First-principles data

## Sn3AgBa2 (space group Fmmm, #69)
r2SCAN results
Sn 5p orbital occupancy per atom: 3.4
Sn 5p-band center vs. EF (occupied states): -2.19 eV

## RuLaSi2 (space group P21/m, #11)
r2SCAN results
√⟨u_a²⟩ of Si at 298 K: 0.077 angstrom
r.m.s. amplitude of vibration of silicon parallel to the b axis at 298 K: 0.074 angstrom
√⟨u_c²⟩ of Si at 298 K: 0.074 angstrom

## PaGaTl2Cl8 (space group P2/m, #10)
HSE06 results
calculated bandgap: 1.94 eV

## MoFe2Rh5 (space group I4/mmm)
r2SCAN results
small-sphere absorption in water over the 400–700 nm range: 6.6 μm²/μm³
small-sphere absorption in water over the 700–1350 nm range: 1.9 μm²/μm³

## PbZrHf2 (space group Cmcm, #63)
r2SCAN results
ρ_calc: 12.14 g/cm³
energy relative to competing phases: 95 meV atom⁻¹
cohesive energy Ec: 5.43 eV atom⁻¹
N(EF): 0.58 per eV per atom

## anatase-type zirconium dioxide
N12 results
calculated bandgap: 4.07 eV
experiment: ZrO2 (phase not stated): band gap 5.8 eV (gate oxide)

## Pd2SrSiP (space group I4mm, #107)
r2SCAN results
maximum ρλ over the transport axes: 17.8 ×10⁻¹⁶ Ω m²

## PtNiCa2P2 (space group Pmc21, #26)
r2SCAN results
K/μ: 1.86
longitudinal elastic wave velocity (vl): 5.38 km/s
transverse elastic wave velocity vt: 3.01 km/s
average speed of sound: 3.35 km/s
θD: 376 K
κph,min: 0.90 W/m-K

## MoIn2O5 (space group C2/c, #15)
r2SCAN+U results
remark: the magnetic order is undecided
magnetic moment: 0.25 μ_B/atom

## half-Heusler BiCoHf, (110) slab
r2SCAN results
remark: on (110), next to Co and Hf
energy of dissociatively adsorbed NH3 with adjacent fragments, using the r²SCAN functional: -1.95 eV

## Y6CP2Se3 (space group C2/m, #12)
r2SCAN results
free-carrier plasma energy without interband screening: 3.72 eV
minimum Drude plasma frequency over polarization directions: 3.21 eV
energy of the lowest plasmon mode: 1.47 eV
transparency bandwidth above the plasmon resonance: 0.00 eV
αs (opaque sample): 64 %
visible transmittance T_vis at a film thickness of 10 nm: 63 %

## Sn3Ru2Ti3 (space group P-62m, #189)
r2SCAN results
maximum ρλ over the transport axes: 33.3 ×10⁻¹⁶ Ω m²

## BaCeN2 (space group P63/mmc)
r2SCAN results
conduction-band Fröhlich electron–phonon coupling constant: 1.16
e⁻ polaron binding energy: 66 meV
electron effective mass including polaronic renormalisation: 0.80 m₀
Fröhlich coupling constant α for holes: 1.35
h⁺ polaron binding energy: 77 meV
h⁺ polaron eff. mass: 1.2 m₀

## YLiSeS (space group R3m, #160)
r2SCAN results
√⟨u_c²⟩ of Li at 298 K: 0.179 angstrom
rms thermal displacement of Li atoms normal to the c axis at 298 K: 0.211 angstrom
√⟨u_c²⟩ of Y at 298 K: 0.107 angstrom
rms thermal displacement of Y atoms normal to the c axis at 298 K: 0.084 angstrom
√⟨u_c²⟩ of Se at 298 K: 0.095 angstrom
rms thermal displacement of Se atoms normal to the c axis at 298 K: 0.092 angstrom

## L21 HfCo2Si, compare: mixture
LDA results
V_LDA: 12.31 Å³/atom
E_f (LDA): -0.633 eV atom⁻¹
LDA max. site moment: 0.56 Bohr magnetons

## Rh2Cs3Br9 (space group P63/mmc, #194)
r2SCAN+rVV10 results
enthalpy of formation: -1.25 eV atom⁻¹